Computed values

Crystal; Space group; Case; Functional; Result; observed
NiIrScMg; No. 216; (1 1 0) surface, 4.4 Å film; PBEsol+DMFT; electronic specific heat coefficient 4.352 mJ/(mol K²); -
Sr3Mg4Si4; Immm; -; r²SCAN; "E above hull 17 meV per atom; cohesive energy 3.23 eV per atom; density of states at the Fermi level 0.08 per eV per atom; bare Sommerfeld coefficient 2.2 mJ/(mol K²); density ρ 3.00 g/cm3"; -
ordered Ge0.2Si0.8; No. 12; -; GGA-PBEsol; "frequency of the lowest Γ-point optical mode (negative values denote imaginary frequencies) 92.10 cm^-1; mean coefficient of linear thermal expansion at room temperature 2.461 ppm/K; mean Gruneisen parameter ⟨γ⟩ (300 K) 0.394; isobaric heat capacity at room temperature 20.60 J/(mol K); entropy (298.15 K) 22.31 J/(mol K)"; -
Sn6CoLa; No. 123; -; PBEsol+DMFT; electronic specific heat coefficient 19.256 mJ/(mol K²); -
FeNiLa2O6; No. 12; -; r2SCAN+U; "E above hull 11 meV per atom; density of states at the Fermi level 0.12 per eV per atom; bare Sommerfeld coefficient 2.7 mJ/(mol K²); density ρ 6.88 g/cm3"; -
IrFeTi2; No. 225; (1 1 0) surface, 4.3 Å film; PBEsol+DMFT; electronic specific heat coefficient 12.832 mJ/(mol K²); -
AuSb3; No. 166; -; r2SCAN+rVV10, harmonic; "upper-to-lower edge frequency ratio of the lowest phonon band gap (r2SCAN, 1 if no gap) 1; r2SCAN zero-point vibrational energy 17.0 meV per atom; vibrational entropy S_vib at 298 K (r2SCAN) 187.6 J/(mol K)"; -
MgO2; Pa-3; -; r²SCAN; "volume V at room temperature 9.55 Å^3/atom; mass density at room temperature 3.26 g/cm3; bulk modulus K_0 in the static approximation 143 GPa; bulk modulus of elasticity at 0 K 137 GPa; bulk modulus of elasticity at room temperature 135 GPa; Cp at room temperature 54.3 J/(mol K)"; density = 3.3 g/cm³
RhFe2Cr; No. 25; -; r²SCAN; "E above hull 167 meV per atom; cohesive energy 4.55 eV per atom; density of states at the Fermi level 0.89 per eV per atom; bare Sommerfeld coefficient 8.40 mJ/(mol K²); density ρ 8.58 g/cm3"; -
InCuLa2S5; No. 36; -; r²SCAN; "vibrational entropy S_vib at T = 50 K 32.4 J/(mol K); vibrational entropy S_vib at T = 100 K 100.8 J/(mol K); vibrational entropy S_vib at T = 200 K 217.8 J/(mol K); vibrational entropy S_vib at T = 298 K 298.8 J/(mol K); vibrational entropy S_vib at T = 600 K 450.0 J/(mol K); vibrational entropy S_vib at T = 1000 K 563.4 J/(mol K)"; -
In4PdNi3; No. 229; -; GGA-PBEsol; "mean coefficient of linear thermal expansion at room temperature 18.29 ppm/K; mean Gruneisen parameter ⟨γ⟩ (300 K) 2.902; isobaric heat capacity at room temperature 205.12 J/(mol K); entropy (298.15 K) 327.92 J/(mol K)"; -
SnGaPd3; No. 11; -; r²SCAN; "E above hull 80 meV per atom; cohesive energy 4.19 eV per atom; density of states at the Fermi level 0.28 per eV per atom; bare Sommerfeld coefficient 3.35 mJ/(mol K²); density ρ 10.32 g/cm3; energy of formation including the spin-orbit interaction -0.503 eV per atom"; -
ZnNi2O5; No. 59; -; r2SCAN+U+rVV10; "E above hull 325 meV per atom; density of states at the Fermi level 0.14 per eV per atom; bare Sommerfeld coefficient 2.64 mJ/(mol K²); density ρ 3.96 g/cm3"; -
K3P11; No. 60; -; r2SCAN+rVV10; "vibrational entropy S_vib at T = 50 K 59 J/(mol K); vibrational entropy S_vib at T = 100 K 144 J/(mol K); vibrational entropy S_vib at T = 200 K 293 J/(mol K); vibrational entropy S_vib at T = 298 K 406 J/(mol K); vibrational entropy S_vib at T = 600 K 631 J/(mol K); vibrational entropy S_vib at T = 1000 K 806 J/(mol K)"; -
RuSr2N3; No. 15; -; r²SCAN; "E above hull 56 meV per atom; cohesive energy 4.59 eV per atom; density of states at the Fermi level 0.50 per eV per atom; bare Sommerfeld coefficient 7.02 mJ/(mol K²); density ρ 5.52 g/cm3"; -
Ga2Ag2GeO6; No. 12; -; r²SCAN; "vibrational entropy S_vib at T = 50 K 22 J/(mol K); vibrational entropy S_vib at T = 100 K 65 J/(mol K); vibrational entropy S_vib at T = 200 K 151 J/(mol K); vibrational entropy S_vib at T = 298 K 226 J/(mol K); vibrational entropy S_vib at T = 600 K 389 J/(mol K); vibrational entropy S_vib at T = 1000 K 524 J/(mol K)"; -
CrGdSr7Ba15As16; No. 1; -; a learned potential, harmonic, at constant volume, without any electrons' part, on a structure that the potential relaxed and DFT didn't; lattice specific heat C_v at 298 K (harmonic phonons, ML potential) 972 J/(mol K); -
Ag4AsSe4Cl; No. 85; -; self-consistent phonons (a learned potential corrected by r2SCAN, on DFT's structure as the potential relaxed it when warm); "σ^A (600 K, SCPH, r2SCAN-corrected MLIP, no zero-point motion) 0.45; static frequency of the softest cell-doubling mode at 600 K (SCPH, r2SCAN-corrected potential) 17 cm^-1; static frequency of the lowest Γ-point optical phonon at 600 K from SCPH with an r2SCAN-corrected potential 31 cm^-1; lowest static phonon frequency in the supercell at 600 K (SCPH, r2SCAN-corrected potential) 17 cm^-1; vibrational entropy at 600 K by SCPH in a potential corrected to r2SCAN 609 J/(mol K)"; -
T′-lanthanum cuprate (La2CuO4); -; +1.6% biaxial strain in the (100) plane; PBEsol+DMFT; electronic specific heat coefficient 2.499 mJ/(mol K²); -
ZnAu2RhBa8; No. 10; -; r²SCAN; "E above hull 44 meV per atom; cohesive energy 2.87 eV per atom; density of states at the Fermi level 0.66 per eV per atom; bare Sommerfeld coefficient 18.7 mJ/(mol K²); density ρ 4.79 g/cm3; energy of formation including the spin-orbit interaction -0.360 eV per atom"; -
In3Ag3Sc2; No. 47; -; r²SCAN; "E above hull 89 meV per atom; cohesive energy 3.25 eV per atom; density of states at the Fermi level 0.69 per eV per atom; bare Sommerfeld coefficient 13.04 mJ/(mol K²); density ρ 7.69 g/cm3"; -
beta1-trinickel silicide (Ni3Si); -; -; r²SCAN; "Cp at room temperature 92.8 J/(mol K); specific heat capacity at room temperature 0.454 J g⁻¹ K⁻¹; electronic heat capacity 1.2 J/(mol K)"; -
B2 ScZn; Pm-3m; -; GGA-PBEsol; "mean coefficient of linear thermal expansion at room temperature 12.08 ppm/K; mean Gruneisen parameter ⟨γ⟩ (300 K) 1.349; isobaric heat capacity at room temperature 49.38 J/(mol K); entropy (298.15 K) 71.12 J/(mol K)"; -
bulk Fe3Ga; -; -; r²SCAN; "relative volume of formation -11.40 %; Δ_fH -48.76 kJ/mol; energy relative to competing phases -28.80 kJ/mol; Young's modulus 162.400 GPa; B_0 172.6 GPa; modulus of rigidity (G) 60.5 GPa"; -